Simulation summary

At the r²SCAN+rVV10 level, a NbN(100) contact to single-layer MoSe2 shows a spacing of 2.893 Å, a work function of the contact of 3.131 eV and a change of vacuum level on adding the sheet of 1.028 eV. According to r²SCAN+rVV10, Nb(110) deposited on sinoite-type Si2N2O(010) has a spacing of 1.75 Å. At the r²SCAN+rVV10 level, Cu(111) deposited on TiO2(101) (anatase type) shows a spacing of 1.99 Å. According to r²SCAN+rVV10, Pt(001) deposited on lithium niobate-type LiTaO3(10−10) has a spacing of 1.46 Å. At the r²SCAN+rVV10 level, Mo(110) deposited on wolframite-type InTaO4(−111) shows a spacing of 1.31 Å. At the r²SCAN+rVV10 level, TiAl(101) deposited on TiSi2(111) (C49 type) shows a spacing of 1.82 Å. At the r²SCAN+rVV10 level, Zr(0001) deposited on ζ-Fe2N-type W2C(101) shows a spacing of 1.86 Å. According to r²SCAN+rVV10, Rh(111) deposited on FeB-type TiSi(110) has a spacing of 1.50 Å. According to r²SCAN+rVV10, Fe(110) deposited on Si-terminated X1 oxyorthosilicate-type La2SiO5(010) has a spacing of 1.75 Å. At the r²SCAN+rVV10 level, AgMg(110) on SrF2(111) (fluorite structure) shows a spacing of 2.19 Å. At the r²SCAN+rVV10 level, Ag(111) deposited on fluorite-type SrF2(110) shows a spacing of 2.85 Å. At the r²SCAN+rVV10 level, Sb(0001) deposited on C(110) (diamond type) shows a spacing of 1.63 Å. According to r²SCAN+rVV10, Nb(110) deposited on fluorite-type CdF2(111) has a spacing of 1.37 Å. At the r²SCAN+rVV10 level, Ta(110) deposited on rock salt-type LiF(001) shows a spacing of 2.44 Å. According to r²SCAN+rVV10, Pt(001) deposited on HfO2(001) (baddeleyite type) has a spacing of 1.53 Å. According to r²SCAN+rVV10, Pd(111) on CuAlO2(01−12) (delafossite structure) has a spacing of 2.09 Å. According to r²SCAN+rVV10, Fe(110) deposited on wurtzite-type AlN(10−10) has a spacing of 1.95 Å. According to r²SCAN+rVV10, K(110) deposited on scheelite-type LiYF4(101) has a spacing of 1.85 Å. According to r²SCAN+rVV10, Na(110) deposited on HfO2(111) (baddeleyite type) has a spacing of 1.91 Å. At the r²SCAN+rVV10 level, Au(111) deposited on β-YF3-type YF3(010) shows a spacing of 2.77 Å. At the r²SCAN+rVV10 level, Ni(001) deposited on TiO2-terminated cubic perovskite-type SrTiO3(001) shows a spacing of 1.87 Å. At the r²SCAN+rVV10 level, Au(001) deposited on andalusite-type Al2SiO5(101) shows a spacing of 1.53 Å. At the r²SCAN+rVV10 level, Y(0001) deposited on β-YF3-type YF3(010) shows a spacing of 2.00 Å. At the r²SCAN+rVV10 level, Cu(111) on Nb2O5(110) (B-type pentoxide structure) shows a spacing of 1.94 Å. At the r²SCAN+rVV10 level, TiN(001) deposited on wurtzite-type ZnO(10−10) shows a spacing of 2.12 Å. According to r²SCAN+rVV10, RuAl(110) deposited on BN(0001) (layered boron nitride type) has a spacing of 2.26 Å. According to r²SCAN+rVV10, CuZn(110) deposited on wurtzite-type BeO(11−20) has a spacing of 2.82 Å. According to r²SCAN+rVV10, Pb(111) deposited on wurtzite-type BeO(10−10) has a spacing of 3.20 Å. At the r²SCAN+rVV10 level, Ru(0001) deposited on B-type pentoxide-type Nb2O5(111) shows a spacing of 1.89 Å. At the r²SCAN+rVV10 level, Re(0001) on LaAlO3(10−10) (rhombohedral perovskite structure) shows a spacing of 1.62 Å. At the r²SCAN+rVV10 level, Rh(001) deposited on bismite-type Bi2O3(−101) shows a spacing of 1.98 Å.